{"formula": "chalcopyrite zinc silicon diarsenide", "xc": "derived from AMSET without the carriers' screening of phonons (r2SCAN's bands fitted to HSE06's, with spin-orbit coupling), and from the phonons' Boltzmann equation (r2SCAN)", "ZT_max (n-type, T = 600 K, κ_ph scaled from 300 K)": 0.308}
{"formula": "Ag3Cu8AuO6 (silver copper gold oxide)", "sg": "C2/m", "xc": "derived from AMSET without the carriers' screening of phonons (r2SCAN's bands fitted to HSE06's, with spin-orbit coupling), and from the phonons' Boltzmann equation (r2SCAN+U)", "ZT_max (n-type, T = 600 K, κ_ph scaled from 300 K)": 0.47}
{"formula": "sulvanite-type copper vanadium telluride", "sg": "P-43m", "xc": "derived from AMSET without the carriers' screening of phonons (r2SCAN's bands fitted to HSE06's, with spin-orbit coupling), and from the phonons' Boltzmann equation (r2SCAN+rVV10)", "ZT_max (n-type, T = 600 K, κ_ph scaled from 300 K)": 0.716}
{"formula": "BrNbTe3", "sg": "C2/c", "case": "temperature: 300", "xc": "derived from AMSET without the carriers' screening of phonons (r2SCAN's bands fitted to HSE06's, with spin-orbit coupling), and from the phonons' Boltzmann equation (r2SCAN+rVV10)", "ZT_max (n-type, T = 600 K, κ_ph scaled from 300 K)": 0.43}